First-principles data

Crystal  Symmetry  Theory  Result
WO  Pm3̄m, cubic  PBEsol  unit cell volume (6 atoms) 68.92 Å³
TaVC  P3m1, trigonal  MACE-MPA-0 (machine-learned potential)  volume of the unit cell 37.78 Å³; number of formula units Z 1; volume per atom 12.59 Å³
LaAgCuZn₃  P6̄m2, hexagonal  PBEsol  volume of the conventional unit cell (6 atoms) 105.3 Å³
CuPdNiZn  F-43m  PBE  volume of the unit cell 207.3 Å³; number of formula units Z 4; volume per atom 12.96 Å³
Sb3GaSe2Te4  Cm  PBE+D3(BJ)  unit-cell volume 569.1 Å³; number of atoms in the cell 20
NaCuZnSnSe₄  I4̄, tetragonal  r²SCAN  cell volume 410.4 Å³; number of formula units Z 2; volume per atom 25.65 Å³
Na₃PS₂Se₂  Fmm2, orthorhombic  PBEsol  unit cell volume (Z = 4) 714.6 Å³
Sr₂LaInTe₄  P2/m, monoclinic  HSE06  unit cell volume (8 atoms) 296.3 Å³; volume per atom 37.04 Å³